Simulation summary

We ran r²SCAN on ZnMoO4 (P21/c) and found that its electron effective mass along [010] is 1.3 m0, its electron effective mass in a direction tilted 5 degrees from the c axis is 2.7 m0 and its m_n* at 5° to the bc-plane normal is 12 m0.

We ran r2SCAN+rVV10 on a film of hexagonal LaCu2(10-11) on tetragonal BaTiO3(110) (remark: this method failed a lab check: work of separation) and found that its work of interfacial separation is 1.98 J m⁻².

We ran HSE06, intrinsic part, bands filled at 300 K on half-Heusler OsHfTe and found that its intrinsic spin Hall conductivity calculated with HSE06 is 15 ħ/e S/cm and its unconventional spin Hall conductivity (HSE06, spin polarisation along the spin flow) is 0 ħ/e S/cm.

When a Co12Zr2P7(12-31) slab (P-6) (P-terminated, with 2 P beneath and, on the other side, P-terminated, with CoP beneath) is calculated with r²SCAN, the surface energy γ̄ (mean of top and bottom surfaces) is 1.95 J m⁻² and the mean tensile surface stress averaged over in-plane directions is 2.1 N/m.